Computed values

| Formula | Space group | Functional | Single-crystal elastic constant C13 [GPa] | Single-crystal elastic constant C33 [GPa] | Single-crystal elastic constant C44 [GPa] | Free-carrier plasma energy averaged over all directions [eV] | Bare in-plane plasma frequency ωp,ab [eV] | c-axis Drude plasma frequency [eV] |
|---|---|---|---|---|---|---|---|---|
| MoCoCu2 | P4mm | PBEsol | 175.6 | 248.3 | 134.4 | 4.986 | 5.572 | 3.532 |